DFT results

Task: estimate the r2SCAN with HSE06 band edges result for Li incorporated on the Mg sublattice in double perovskite Sr2MgMoO6 in I4/m, tetragonal (remark: further charges may be stable).
Answer: no. of unpaired e⁻ (charge +2) 1 and no. of unpaired e⁻ (charge -1) 0.00